DFT results

Ru2Si/Si(001), with interfacial Ga; r²SCAN with HSE06 band edges (remark: this method failed its lab check); electron barrier 0.71 eV; hole barrier 0.41 eV
Fe3Co4Pt (P4/mmm, tetragonal); r²SCAN; colour CIELAB (L*) 80; colour CIELAB (a*) 1; colour CIELAB (b*) 3; colour CIELAB (C*) 3
HfZr3Se8 (P-4m2, tetragonal); r²SCAN; volume 24.0 Å³ per atom
P-4m2 AlInAs2(100) [zincblende (110)] on Fm-3m SrSe(100); r²SCAN+rVV10 with HSE06 band edges; valence offset (film less substrate) 0.78 eV; conduction offset (film less substrate) -0.76 eV
LaCuNb2O7Br (P4/mmm); r²SCAN; hole mass (in the ab plane) 0.54 m_e
C32H32Br2N4Pd (P-1, triclinic); r²SCAN+rVV10; electron effective mass 23.00 electron masses
LuTe3 (Cmcm, orthorhombic), n-type carriers; r²SCAN+SOC (remark: The undoped crystal's own electrons and holes change the coefficient by 10 μV/K or more up to 10²¹ per cm³ at 300 K, up to 10²¹ at 600 K and up to 10²¹ at 900 K, and the second set's often at heavier doping and lower temperature too. Those values hang on the overlap, and on giving electrons and holes the same relaxation time. r2SCAN can close a real gap); highest power factor over relaxation time (600 K) 3.4 ×10¹⁰ W/(m K² s); highest power factor over relaxation time (900 K) 7.2 ×10¹⁰ W/(m K² s)
Nb9MoO25 (C2, monoclinic), (001) facet, outermost layer O, subsurface NbO and O and, on the other side, outermost layer O, subsurface O; r²SCAN+U; mean surface energy 1.14 J/m²; mean tensile surface stress averaged over directions 0.6 N/m
CaMg4In5 (P4/mmm, tetragonal); r²SCAN; states at the Fermi level per eV per atom of its element (Ca 3d) 0.29; states at the Fermi level per eV per atom of its element (In 5s) 0.096; states at the Fermi level per eV per atom of its element (In 5p) 0.43
Na5BrCl4 (R-3m, rhombohedral); HSE; computed least direct gap 5.53 eV; computed band gap with spin-orbit coupling 5.34 eV; computed least direct gap with spin-orbit coupling 5.34 eV
Al2(CN2)3 (R-3c, rhombohedral), (11-20) facet; r²SCAN+rVV10; surface energy 0.81 J/m²
PbSnPoSe (R3m, rhombohedral); r²SCAN+rVV10; electron effective mass 0.13 electron masses
BaMgAsF (P4/nmm, tetragonal); r²SCAN; electrons per atom (filled shells, F 2p) 5.7; band centre from the valence band top (filled shells, F 2p) -5.18 eV
Sr3FeTa2O9 (C2/m, monoclinic); r²SCAN+U; formation energy -3.16 eV per atom
Ba5Zn4In (P4/mmm); r²SCAN; absorption of a small sphere in water (400 to 700 nm) 37 μm²/μm³; absorption of a small sphere in water (700 to 1350 nm) 7.7 μm²/μm³
Cs3BaPb2Po(CO3)2F3 (P3m1, trigonal); PBE0; computed band gap 2.02 eV